First-principles data

[optB88-vdW] CLYC (Cs2LiYCl6): unit cell volume (Z = 4) = 1143 Å³
[r²SCAN] FeAl3Si2 (space group Pbcn): volume of the unit cell = 341.3 Å³, number of formula units Z = 4
[HSE06] Hf3TiMo2C4N2 (space group C2): unit-cell volume = 265.6 Å³, number of formula units Z = 2
[TM] MgHg5S2Te4 (space group P3m1): cell volume (12 atoms) = 376.3 Å³
[SevenNet-0 (machine-learned potential)] HfSi3O8 (space group R3m): volume of the unit cell (hexagonal axes) = 722.4 Å³, number of atoms in the cell = 36, volume per atom = 20.07 Å³
[r²SCAN] Hf-Fe-Ir compound Hf2Fe3Ir (space group P6_3/mmc): cell volume = 177.5 Å³, number of formula units Z = 2
[PBE] W3Mo (space group P42/mmc): unit cell volume = 130.3 Å³, number of formula units Z = 2, volume per atom = 16.28 Å³
[PET-OMat-S (machine-learned potential)] Ti-Ta-Mo-Co compound TiTaMoCo (space group Imm2): unit cell volume (8 atoms) = 122.4 Å³, volume per atom = 15.30 Å³
[HSE06] RbIn2ClBr2 (space group I4/mmm): cell volume = 449.6 Å³, number of atoms in the cell = 12, volume per atom = 37.47 Å³
[PBEsol0] In2GaBAs4 (space group I-42m): unit cell volume (Z = 2) = 352.9 Å³
[PBEsol] Hg4SSe3 (space group P3m1): unit-cell volume = 225.2 Å³, number of atoms in the cell = 8
[rMS-RPBEl] CaPt6B2 (calcium platinum boride) (space group P6/mmm): unit cell volume (9 atoms) = 146.2 Å³, volume per atom = 16.25 Å³
[MACE-MPA-0 (machine-learned potential)] Cu3TaS3Te (space group R3m): unit cell volume (hexagonal axes) = 549.2 Å³, number of atoms in the cell = 24
[PET-MAD-S 1.6 (machine-learned potential)] Cs2CuGaI6 (space group Fm-3m): volume of the conventional unit cell (Z = 4) = 1487 Å³
[r²SCAN] Ga2Al4N3As3 (space group Pmm2): unit cell volume = 188.2 Å³, number of atoms in the cell = 12
[HSE06+D3] HfMoSb4 (space group Cm): unit-cell volume (Z = 2) = 257.4 Å³, volume per atom = 21.45 Å³